First-principles data

[r²SCAN+rVV10 with HSE06 band edges] Tl(0001) on LiNbO3(11−20) (lithium niobate structure): electron barrier height = 0.628 eV
[HSE06 with spin–orbit coupling] La2Ag2Ti3O10 (space group I4/mmm), n-type carriers: Seebeck coefficient α for a doping density of 1e+18/cm³ at 900 K = -566 μV/K, Seebeck coefficient α for a doping density of 1e+19/cm³ at 900 K = -367 μV/K, Seebeck coefficient α for a doping density of 1e+20/cm³ at 900 K = -174 μV/K, Seebeck coefficient α for a doping density of 1e+21/cm³ at 900 K = -83 μV/K
[AM05] ordered Ca0.8Sr0.2O (space group I4/m) (remark: doubtful): direction-averaged hole mass mh (harmonic mean) = 0.841 m₀
[DFT-PBEsol] ordered Mg0.2Zn0.8Te (space group I-4): elastic-constant Debye temperature TD = 213.1 K
[r²SCAN+rVV10] C17H13BrClNO (space group P-1): N 2p orbital occupancy per atom = 4.0, occupied N 2p band centre relative to the VBM = -5.35 eV, Br 4p orbital occupancy per atom = 5.0, occupied Br 4p band centre relative to the VBM = -3.01 eV, Cl 3p orbital occupancy per atom = 5.0, occupied Cl 3p band centre relative to the VBM = -4.07 eV
[r²SCAN+rVV10] C18H24N2O10S2 (space group P-1): mean net atomic charge of C from Bader analysis = 0.18 e, mean net atomic charge of H from Bader analysis = 0.24 e, mean net atomic charge of O from Bader analysis = -1.34 e, mean net atomic charge of N from Bader analysis = -1.16 e, mean net atomic charge of S from Bader analysis = 3.41 e
[DFT-r2SCAN] Sr2FeMoO6 (space group I4/m), neutral O vacancy, O-rich: formation energy = 4.8 eV
[DFT-r2SCAN] Cu2CdGeTe2S2 (space group C2): EFG Vzz (S) = 11.2 ×10²¹ V/m², S-site field-gradient asymmetry parameter = 0.30, S quadrupolar coupling constant CQ (absolute value) = 18.8 MHz, highest NQR transition frequency for S = 9.56 MHz
[HSE06 with spin–orbit coupling] Cs2Ni3S4 (space group P63/mmc), hole transport: maximum power factor per unit relaxation time (PF/τ) at 300 K = 14 ×10¹⁰ W/(m K² s), maximum power factor per unit relaxation time (PF/τ) at 600 K = 26 ×10¹⁰ W/(m K² s), maximum power factor per unit relaxation time (PF/τ) at 900 K = 33 ×10¹⁰ W/(m K² s)
[r²SCAN+rVV10] Ca3PCl3 (space group Pm-3m), at 600 K: heat-carrier mean free path (median) = 3.6 nm, median heat-carrier speed = 3.0 km s⁻¹, median heat-carrier lifetime = 1.4 ps
[DFT-r2SCAN] In8P6AsSb (space group Pm), neutral As interstitial, 32-atom cell, from the pure elements (remark: doubtful): formation energy = 3.1 eV
[PET-OMat-S+D3(BJ) (machine-learned potential)] HgBrI (space group Cmc21), at 4 GPa: mean atomic volume = 29 Å^3/atom
[DFT-r2SCAN] Mg2Pd5Bi (space group I4/mmm): imaginary part of the interband dielectric function at 3 eV = 9.6, imaginary part of the interband dielectric function at 5 eV = 5.9
[r²SCAN+U] V1.75Fe0.25O3 (space group C2/c), random alloy: formation energy = -2.4 eV/atom
[PET-OMAD-S (machine-learned potential)] Zn2Hg4Se3S3 (space group P1): mean atomic volume = 25 Å^3/atom
[TM] Nb5Al (space group Cmmm): average DOS within approximately ±0.2 eV of the Fermi level = 0.903 states/eV per atom